First-principles data

| Crystal | Symmetry | Theory | Density of electronic states g(E) within roughly 0.2 eV on either side of the Fermi level [states/eV per atom] | VRH shear modulus G [GPa] | Hill-averaged Young's modulus [GPa] | Elastic modulus C11 [GPa] | Elastic modulus C12 [GPa] | Elastic modulus C13 [GPa] |
|---|---|---|---|---|---|---|---|---|
| tetragonal hafnium silver silicide HfAgSi2 | P4/nmm, tetragonal | PBEsol | 0.385 | 76.82 | 193.9 | 226.7 | 122.4 | 88.76 |